First-principles data

Calculations on SnGe3 [P3m1, No. 156] with GFN1-xTB (tight binding) yield a conventional cell volume of 314.2 Å³ and a number of formula units Z of 3.
Calculations on brucite-type Fe(OH)2 with DFT (r2SCAN) yield a volume of the conventional unit cell of 41.45 Å³, a number of atoms in the cell of 5 and a volume per atom of 8.290 Å³.
With DFT (r2SCAN), we obtain for RbBaPtAu2 [Cmcm, No. 63] a cell volume V (20 atoms) of 608.6 Å³.
Calculations on CoZn4O5 [Immm, No. 71] with rigid-ion Morse (force field) yield a unit-cell volume (20 atoms) of 182.9 Å³.
With BEEF-vdW, we obtain for MnBeSe2 [I-42d, No. 122] (remark: not the ground state) a cell volume (Z = 4) of 344.2 Å³ and a volume per atom of 21.51 Å³.
Calculations on C15 CaAl2 [Fd-3m, No. 227] with DFT (PBEsol) yield a volume of the unit cell of 500.3 Å³ and a number of formula units Z of 8.
With DFT (r2SCAN), we obtain for K2C2O5 [Imm2, No. 44] a unit cell volume (Z = 2) of 273.8 Å³.
With DFT (r2SCAN), we obtain for Ta3NbW2Ag2 [Pmm2, No. 25] a unit-cell volume of 138.5 Å³ and a number of formula units Z of 1.
Calculations on AlGeTe2 [R-3m, No. 166] with SCAN yield a cell volume (hexagonal axes) of 301.9 Å³, a number of formula units Z of 3 and a volume per atom of 25.16 Å³.
Calculations on Ru [R-3m] with hybrid DFT (HSE06) yield a unit-cell volume (hexagonal axes) of 119.1 Å³ and a number of atoms in the cell of 9.
With DFT (r2SCAN), we obtain for Mg4BiSbP2O12 [Amm2, No. 38] a unit-cell volume (Z = 2) of 485.7 Å³.
With DFT (PBEsol), we obtain for Ag4SiGeS6 [Cm, No. 8] a unit cell volume of 504.7 Å³ and a number of formula units Z of 2.
With SevenNet-l3i5 (machine-learned potential), we obtain for WCo4Cu [F-43m, No. 216] a unit cell volume (Z = 4) of 278.5 Å³.
Calculations on Sc6CdTe2 [Pnma] with DFT (PBEsol) yield a volume of the unit cell of 833.0 Å³, a number of formula units Z of 4 and a volume per atom of 23.14 Å³.
Calculations on Ti3AuAl2 [P4/mmm, No. 123] with r2SCAN+SOC yield a unit-cell volume (Z = 1) of 97.15 Å³.
Calculations on Mg4PtSi2 [R-3m, No. 166] with DFT (r2SCAN) yield a unit cell volume (hexagonal axes, Z = 3) of 422.9 Å³ and a volume per atom of 20.14 Å³.
Calculations on Cu6AuAl2 [P-1, No. 2] with DFT (r2SCAN) yield a unit-cell volume (Z = 1) of 114.8 Å³.
Calculations on SmTc2Ge2 [I4/mmm, No. 139] with DFT (r2SCAN) yield a cell volume of 185.0 Å³, a number of atoms in the cell of 10 and a volume per atom of 18.50 Å³.
With DFT (PBE), we obtain for KAgTe [I41/amd] a cell volume of 1172 Å³ and a number of formula units Z of 8.
Calculations on MgSb2Se4 [R-3m] with DFT (r2SCAN) yield a unit cell volume (hexagonal axes, 21 atoms) of 553.4 Å³.
With r2SCAN+U, we obtain for MoP4O12 [P-1, No. 2] a volume of the conventional unit cell of 441.3 Å³ and a number of formula units Z of 2.
Calculations on La3PdZn [C2/m, No. 12] with SevenNet-l3i5 (machine-learned potential) yield a conventional cell volume (20 atoms) of 551.3 Å³.
With r2SCAN+rVV10, we obtain for Ag2MoBr6 [R-3, No. 148] a unit cell volume (hexagonal axes, Z = 3) of 727.9 Å³ and a volume per atom of 26.96 Å³.
With HSE06+D3, we obtain for Pt6S5Br2 [Imm2] a cell volume (26 atoms) of 509.6 Å³ and a volume per atom of 19.60 Å³.